Na2MnF6 [No. 162], AFM, alternating (11-20) planes by r2SCANh -> net magnetization 0.00 μB per atom
Hf2RuPdBi2 [No. 122], point defect H_i, in the growth limit that most favours this defect by r2SCAN with HSE06 band edges -> formation energy E_f of the defect with charge +1 for a Fermi level at the top of the valence band 0.73 eV, formation energy E_f of the defect with charge 0 for a Fermi level at the top of the valence band 1.28 eV, formation energy E_f of the defect with charge -1 for a Fermi level at the top of the valence band 2.06 eV
ZnAlSb2 [No. 122] by r2SCAN+rVV10 -> imaginary part of the dielectric constant due to interband transitions at 3 eV 4.4, imaginary part of the dielectric constant due to interband transitions at 5 eV 11
stannite silver zinc tin sulfide, -1% equibiaxial strain in (110) by r²SCAN -> lowest zone-centre optic mode frequency (negative when imaginary) 42.73 cm⁻¹